[r²SCAN] Mn2Pd4GaSb (R-3m): volume per atom = 15.7 Å^3/atom
[HSE06] rhombohedral InGa₂BP₄ (#160), +0.5% biaxial strain in the (0001) plane: volume per atom = 19.6 Å^3/atom
[r²SCAN] trigonal DyErO₂S (#156): volume per atom = 16.1 Å^3/atom
[r2SCAN+rVV10] cubic Y₄BiSb₃ (#221): volume per atom = 29.9 Å^3/atom